First-principles data

- Y2Co3NiAs4 (P-4m2): r2SCAN meta-GGA energy above hull (E_hull) 88 meV/atom, cohesive energy E_c 4.60 eV atom⁻¹, N(E_F) 0.38 per eV per atom, unrenormalised electronic heat capacity coefficient 8.8 mJ/(mol K²), D_calc 7.59 g/cm³
- La2AgAu4Si3 (P-4m2): r2SCAN meta-GGA energy above hull (E_hull) 48 meV/atom, cohesive energy E_c 4.46 eV atom⁻¹, N(E_F) 0.47 per eV per atom, unrenormalised electronic heat capacity coefficient 11.1 mJ/(mol K²), D_calc 10.26 g/cm³, formation energy per atom including spin-orbit coupling -0.643 eV atom⁻¹
- V4MnFe (C2/m): r2SCAN meta-GGA energy above hull (E_hull) 14 meV/atom, cohesive energy E_c 4.55 eV atom⁻¹, N(E_F) 0.59 per eV per atom, unrenormalised electronic heat capacity coefficient 8.28 mJ/(mol K²), D_calc 6.80 g/cm³
- SrLaIn6 (Pmm2): r2SCAN meta-GGA energy above hull (E_hull) 61 meV/atom, cohesive energy E_c 3.00 eV atom⁻¹, N(E_F) 0.41 per eV per atom, unrenormalised electronic heat capacity coefficient 7.60 mJ/(mol K²), D_calc 6.75 g/cm³
- La2OsAgC (P4/mmm): r2SCAN meta-GGA energy above hull (E_hull) 1 meV/atom, cohesive energy E_c 5.61 eV atom⁻¹, N(E_F) 0.48 per eV per atom, unrenormalised electronic heat capacity coefficient 5.65 mJ/(mol K²), D_calc 8.69 g/cm³, formation energy per atom including spin-orbit coupling -0.315 eV atom⁻¹
- Zr6IrGa2 (P-62m): r2SCAN meta-GGA energy above hull (E_hull) 31 meV/atom, cohesive energy E_c 5.79 eV atom⁻¹, N(E_F) 1.13 per eV per atom, unrenormalised electronic heat capacity coefficient 24.03 mJ/(mol K²), D_calc 7.91 g/cm³, formation energy per atom including spin-orbit coupling -0.579 eV atom⁻¹
- Ca3Ag2Zn2Sb4 (P-3m1): r2SCAN+rVV10 energy above hull (E_hull) 29 meV/atom, cohesive energy E_c 3.16 eV atom⁻¹, N(E_F) 0.07 per eV per atom, unrenormalised electronic heat capacity coefficient 1.8 mJ/(mol K²), D_calc 5.66 g/cm³, formation energy per atom including spin-orbit coupling -0.661 eV atom⁻¹
- YMgGa3 (Cmcm): r2SCAN meta-GGA energy above hull (E_hull) 6 meV/atom, cohesive energy E_c 3.40 eV atom⁻¹, N(E_F) 0.37 per eV per atom, unrenormalised electronic heat capacity coefficient 4.30 mJ/(mol K²), D_calc 5.21 g/cm³
- MgMn6Si6 (P6/mmm): r2SCAN meta-GGA energy above hull (E_hull) 75 meV/atom, cohesive energy E_c 4.03 eV atom⁻¹, N(E_F) 0.44 per eV per atom, unrenormalised electronic heat capacity coefficient 13.4 mJ/(mol K²), D_calc 5.11 g/cm³
- Mg7Sn (I4/mmm): r2SCAN meta-GGA energy above hull (E_hull) 42 meV/atom, cohesive energy E_c 1.96 eV atom⁻¹, N(E_F) 0.37 per eV per atom, unrenormalised electronic heat capacity coefficient 6.96 mJ/(mol K²), D_calc 2.66 g/cm³, formation energy per atom including spin-orbit coupling -0.056 eV atom⁻¹
- perovskite CaRhO3 (Pnma): r2SCAN meta-GGA energy above hull (E_hull) 25 meV/atom, cohesive energy E_c 5.10 eV atom⁻¹, N(E_F) 0.35 per eV per atom, unrenormalised electronic heat capacity coefficient 4.10 mJ/(mol K²), D_calc 5.63 g/cm³
- Y2Co12As7 (P-6): r2SCAN meta-GGA energy above hull (E_hull) 62 meV/atom, cohesive energy E_c 4.43 eV atom⁻¹, N(E_F) 0.41 per eV per atom, unrenormalised electronic heat capacity coefficient 20.4 mJ/(mol K²), D_calc 8.37 g/cm³
- CoNi5 (Cmmm): r2SCAN meta-GGA energy above hull (E_hull) 11 meV/atom, cohesive energy E_c 4.66 eV atom⁻¹, N(E_F) 0.95 per eV per atom, unrenormalised electronic heat capacity coefficient 13.44 mJ/(mol K²), D_calc 9.24 g/cm³
- Ni2ZrSn (Fm-3m): r2SCAN meta-GGA energy above hull (E_hull) 76 meV/atom, cohesive energy E_c 5.06 eV atom⁻¹, N(E_F) 0.51 per eV per atom, unrenormalised electronic heat capacity coefficient 4.76 mJ/(mol K²), D_calc 8.85 g/cm³, formation energy per atom including spin-orbit coupling -0.494 eV atom⁻¹; vs measured: Sommerfeld coefficient 8.36 mJ/(mol K²) (Heusler), density 8.82 g/cm³ (MnCu2Al type (Heusler), X-ray density, X-ray powder diffraction)
- Co3Si (Pnma): r2SCAN meta-GGA energy above hull (E_hull) 96 meV/atom, cohesive energy E_c 4.86 eV atom⁻¹, N(E_F) 0.60 per eV per atom, unrenormalised electronic heat capacity coefficient 5.72 mJ/(mol K²), D_calc 8.03 g/cm³
- Fe2NbSe3 (P21/m): r2SCAN+rVV10 energy above hull (E_hull) 85 meV/atom, cohesive energy E_c 4.69 eV atom⁻¹, N(E_F) 0.18 per eV per atom, unrenormalised electronic heat capacity coefficient 2.52 mJ/(mol K²), D_calc 5.97 g/cm³
- PrFeSb3 (Pbcm): r2SCAN meta-GGA energy above hull (E_hull) 53 meV/atom, N(E_F) 0.38 per eV per atom, unrenormalised electronic heat capacity coefficient 4.50 mJ/(mol K²), D_calc 7.41 g/cm³, net magnetic moment excluding 4f moments 0.00 μB per formula unit
- Cs2Ni3RhF12 (R-3m): r2SCAN+U energy above hull (E_hull) 29 meV/atom, N(E_F) 0.47 per eV per atom, unrenormalised electronic heat capacity coefficient 19.8 mJ/(mol K²), D_calc 4.67 g/cm³
- Eu3InP3 (Pnma): r2SCAN+rVV10 energy above hull (E_hull) 20 meV/atom, cohesive energy E_c 4.13 eV atom⁻¹, N(E_F) 0.23 per eV per atom, unrenormalised electronic heat capacity coefficient 3.78 mJ/(mol K²), D_calc 6.23 g/cm³; vs measured: density 6.018 g/cm³ (orthorhombic, single crystal, X-ray density from lattice parameters)
- Mg3IrCu2In3 (P-62m): r2SCAN meta-GGA energy above hull (E_hull) 73 meV/atom, cohesive energy E_c 3.19 eV atom⁻¹, N(E_F) 0.31 per eV per atom, unrenormalised electronic heat capacity coefficient 6.66 mJ/(mol K²), D_calc 7.59 g/cm³, formation energy per atom including spin-orbit coupling -0.157 eV atom⁻¹
- La2PdZnAs2O2 (P-4m2): r2SCAN meta-GGA energy above hull (E_hull) 47 meV/atom, cohesive energy E_c 5.14 eV atom⁻¹, N(E_F) 0.50 per eV per atom, unrenormalised electronic heat capacity coefficient 9.44 mJ/(mol K²), D_calc 6.97 g/cm³
- Ba3Pd2Ga9 (Immm): r2SCAN meta-GGA energy above hull (E_hull) 74 meV/atom, cohesive energy E_c 3.37 eV atom⁻¹, N(E_F) 0.38 per eV per atom, unrenormalised electronic heat capacity coefficient 12.5 mJ/(mol K²), D_calc 6.49 g/cm³
- AgNiBr4 (P2/m): r2SCAN+U+rVV10 energy above hull (E_hull) 35 meV/atom, N(E_F) 0.45 per eV per atom, unrenormalised electronic heat capacity coefficient 6.30 mJ/(mol K²), D_calc 5.33 g/cm³
- SrIrIn3Ga (Pmma): r2SCAN meta-GGA energy above hull (E_hull) 0.0 meV/atom, cohesive energy E_c 3.70 eV atom⁻¹, N(E_F) 0.29 per eV per atom, unrenormalised electronic heat capacity coefficient 4.08 mJ/(mol K²), D_calc 8.41 g/cm³, formation energy per atom including spin-orbit coupling -0.539 eV atom⁻¹
- LaZnAlGe2 (P3m1): r2SCAN meta-GGA energy above hull (E_hull) 0.0 meV/atom, cohesive energy E_c 3.91 eV atom⁻¹, N(E_F) 0.10 per eV per atom, unrenormalised electronic heat capacity coefficient 1.20 mJ/(mol K²), D_calc 5.61 g/cm³
- V7Au (Pm-3): r2SCAN meta-GGA energy above hull (E_hull) 0.0 meV/atom, cohesive energy E_c 4.59 eV atom⁻¹, N(E_F) 1.19 per eV per atom, unrenormalised electronic heat capacity coefficient 22.48 mJ/(mol K²), D_calc 8.35 g/cm³, formation energy per atom including spin-orbit coupling -0.093 eV atom⁻¹
- Ni5RuRh6 (Cmmm): r2SCAN meta-GGA energy above hull (E_hull) 50 meV/atom, cohesive energy E_c 5.14 eV atom⁻¹, N(E_F) 1.01 per eV per atom, unrenormalised electronic heat capacity coefficient 28.7 mJ/(mol K²), D_calc 11.11 g/cm³
- ordered Ta0.5Nb1.5Se (C2/m): r2SCAN meta-GGA energy above hull (E_hull) 11 meV/atom, cohesive energy E_c 5.99 eV atom⁻¹, N(E_F) 0.50 per eV per atom, unrenormalised electronic heat capacity coefficient 3.57 mJ/(mol K²), D_calc 9.13 g/cm³, formation energy per atom including spin-orbit coupling -0.606 eV atom⁻¹
- La8RhAl2 (Immm): r2SCAN meta-GGA energy above hull (E_hull) 50 meV/atom, cohesive energy E_c 4.32 eV atom⁻¹, N(E_F) 0.98 per eV per atom, unrenormalised electronic heat capacity coefficient 25.4 mJ/(mol K²), D_calc 6.38 g/cm³
- La2VIr3P4 (P-4m2): r2SCAN meta-GGA energy above hull (E_hull) 24 meV/atom, cohesive energy E_c 5.91 eV atom⁻¹, N(E_F) 0.37 per eV per atom, unrenormalised electronic heat capacity coefficient 8.6 mJ/(mol K²), D_calc 9.86 g/cm³, formation energy per atom including spin-orbit coupling -1.153 eV atom⁻¹
- La2MgZn2 (P4/mbm): r2SCAN meta-GGA energy above hull (E_hull) 43 meV/atom, cohesive energy E_c 2.76 eV atom⁻¹, N(E_F) 0.88 per eV per atom, unrenormalised electronic heat capacity coefficient 10.35 mJ/(mol K²), D_calc 5.32 g/cm³
- VRu3Si2 (P4/mmm): r2SCAN meta-GGA energy above hull (E_hull) 63 meV/atom, cohesive energy E_c 6.07 eV atom⁻¹, N(E_F) 0.36 per eV per atom, unrenormalised electronic heat capacity coefficient 5.10 mJ/(mol K²), D_calc 8.94 g/cm³